DFT results

Within r2SCAN meta-GGA, PdPtCu₄ [#216] is found to have an optical dielectric constant (real part, 633 nm) of -11 and an ε″(633 nm) of 28.

Within r2SCAN meta-GGA, Sr₂Au₂Al [#43] is found to have an optical dielectric constant (real part, 633 nm) of -10 and an ε″(633 nm) of 14.